First-principles data

We ran DFT (r2SCAN) on Zr₃Co₂NiAl₃ in P-62m and found that its mean Bader basin volume (Zr) is 14.3 Å³, its mean Bader basin volume (Co) is 20.4 Å³, its mean Bader basin volume (Ni) is 24.0 Å³ and its mean Bader basin volume (Al) is 11.3 Å³.
We ran DFT (r2SCAN) on Pd₄AuSb in C2/m and found that its mean Bader basin volume (Pd) is 15.7 Å³, its mean Bader basin volume (Au) is 17.6 Å³ and its mean Bader basin volume (Sb) is 17.1 Å³.
We ran DFT (r2SCAN) on Ni4Ga3 in R-3 and found that its mean Bader basin volume (Ni) is 11.8 Å³ and its mean Bader basin volume (Ga) is 11.6 Å³.
When K in Cmcm is calculated with DFT (r2SCAN), the mean Bader basin volume (K) is 67.1 Å³.
When TaCo₃Ga₂ in P-3m1 is calculated with DFT (r2SCAN), the mean Bader basin volume (Ta) is 13.1 Å³, the mean Bader basin volume (Co) is 12.6 Å³ and the mean Bader basin volume (Ga) is 12.2 Å³.
When Zn₃Mn₃(AsO₄)₄ in P2₁/c is calculated with r2SCAN+U, the mean Bader basin volume (Zn) is 10.0 Å³, the mean Bader basin volume (Mn) is 11.1 Å³, the mean Bader basin volume (As) is 7.9 Å³ and the mean Bader basin volume (O) is 14.9 Å³.
We ran r2SCAN+U on CoB₂S₄O₁₆ in P2₁/c and found that its mean Bader basin volume (Co) is 9.2 Å³, its mean Bader basin volume (B) is 1.1 Å³, its mean Bader basin volume (S) is 3.5 Å³ and its mean Bader basin volume (O) is 15.1 Å³.
We ran DFT (r2SCAN) on ScTiSi₂ in Amm2 and found that its mean Bader basin volume (Sc) is 10.8 Å³, its mean Bader basin volume (Ti) is 11.8 Å³ and its mean Bader basin volume (Si) is 21.4 Å³.
We ran DFT (r2SCAN) on CuRuF₅ in Imm2 and found that its mean Bader basin volume (Cu) is 11.6 Å³, its mean Bader basin volume (Ru) is 11.4 Å³ and its mean Bader basin volume (F) is 14.6 Å³.
We ran r2SCAN+rVV10 on Rb₂KSbS₄ in I-42m and found that its mean Bader basin volume (Rb) is 27.6 Å³, its mean Bader basin volume (K) is 22.1 Å³, its mean Bader basin volume (Sb) is 19.1 Å³ and its mean Bader basin volume (S) is 36.5 Å³.
When Ba₂RhAuGe in P4/nmm is calculated with DFT (r2SCAN), the mean Bader basin volume (Ba) is 31.7 Å³, the mean Bader basin volume (Rh) is 20.7 Å³, the mean Bader basin volume (Au) is 44.5 Å³ and the mean Bader basin volume (Ge) is 27.4 Å³.
When SrCaCdBi₂ in Cmc2₁ is calculated with r2SCAN+rVV10, the mean Bader basin volume (Sr) is 21.1 Å³, the mean Bader basin volume (Ca) is 17.2 Å³, the mean Bader basin volume (Cd) is 26.5 Å³ and the mean Bader basin volume (Bi) is 51.2 Å³.
When HfFe₄Ir in F-43m is calculated with DFT (r2SCAN), the mean Bader basin volume (Hf) is 12.6 Å³, the mean Bader basin volume (Fe) is 11.8 Å³ and the mean Bader basin volume (Ir) is 20.9 Å³.
We ran r2SCAN+rVV10 on Rb₂KVS₄ in Pmmn and found that its mean Bader basin volume (Rb) is 27.8 Å³, its mean Bader basin volume (K) is 25.0 Å³, its mean Bader basin volume (V) is 9.7 Å³ and its mean Bader basin volume (S) is 37.1 Å³.
When Hf₃Pd₄As₄ in Pm is calculated with DFT (r2SCAN), the mean Bader basin volume (Hf) is 13.8 Å³, the mean Bader basin volume (Pd) is 18.1 Å³ and the mean Bader basin volume (As) is 20.9 Å³.
When C10H24ClGaN2O2 in P-1 is calculated with r2SCAN+rVV10, the mean Bader basin volume (N) is 8.7 Å³, the mean Bader basin volume (H) is 6.8 Å³, the mean Bader basin volume (Ga) is 8.7 Å³, the mean Bader basin volume (C) is 8.3 Å³, the mean Bader basin volume (O) is 14.5 Å³ and the mean Bader basin volume (Cl) is 31.9 Å³.